Calculated properties

crystal; space group; method; remark; result
Ba2CuSi2O7; P-421m; r2SCAN+D4; other calculations of this phase find no net moment; total spin moment 1.00 μB/formula unit
NaPrMo2O8; I-4; r2SCAN; 4f moments left out; magnetic moment 0.00 μB per formula unit
monoclinic Cu₂TlSe₂O₁₀; C2/m; HSE06; -; magnetic moment 1.00 μB per formula unit
Au7Sb; Fm-3m; r2SCAN; -; total spin moment 0.00 μB per formula unit